First-principles data

DFT-r2SCAN run on Pb₃Mg₂Se₅ (space group R3̄m) finished: volume of the conventional unit cell (hexagonal axes) = 774.1 Å³, number of atoms in the cell = 30
DFT-r2SCAN run on Ba₂Y₃Si₂O₈F₅ (space group Pba2) finished: volume of the conventional unit cell (40 atoms) = 572.0 Å³
GFN1-xTB (tight binding) run on In₅P₄Sb (space group R3m) finished: volume of the conventional unit cell (hexagonal axes) = 836.4 Å³, number of formula units Z = 3
PET-OMat-S (machine-learned potential) run on Sc₄RhCu₂Ga (space group R3̄m) finished: volume of the conventional unit cell (hexagonal axes, 24 atoms) = 422.5 Å³
PET-OMat-S+D3(BJ) (machine-learned potential) run on CdZnGeS₄ (space group I4̄) finished: volume of the conventional unit cell (Z = 2) = 304.6 Å³
PET-MAD-S 1.6 (machine-learned potential) run on CdHgSe2 (space group P3m1) finished: volume of the conventional unit cell = 117.3 Å³, number of formula units Z = 1, volume per atom = 29.34 Å³
vdW-DF3-opt2 run on cubic boron arsenide finished: volume of the conventional unit cell (Z = 4) = 109.8 Å³, volume per atom = 13.73 Å³
rVV10 run on Hf₂Pt₃S₇Se₃ (space group Cm) finished: volume of the conventional unit cell = 658.4 Å³, number of formula units Z = 2, volume per atom = 21.95 Å³